Computed values

SrCr(PO4)2 [C2/m] by r²SCAN+U shifted to the HSE06 gap → n(0) 2.00, electronic dielectric constant 3.99, n(589 nm) 2.01, long-wavelength birefringence 0.440, birefringence Δn at 589 nm 0.391, energy at which direct absorption first reaches 1 per micrometre 1.91 eV
HfMoP [No. 189] by r²SCAN → mean onsite force constant of the hafnium atoms 189 N/m, mean onsite force constant of the molybdenum atoms 282 N/m, mean onsite force constant of the phosphorus atoms 214 N/m
MgAg8 [No. 139] by r²SCAN → optical dielectric constant (real part, 633 nm) -18, Im(ε) at 633 nm 1.8
BaCuZnAs2 [No. 119] by r²SCAN → basal-plane resistivity due to electron-phonon scattering at 300 K 35.76 micro-ohm cm, phonon contribution to the c-axis resistivity at 300 K 60.45 micro-ohm cm, electron-phonon coupling strength λ 0.464, mean free path le of conduction electrons at 300 K 5.241 nm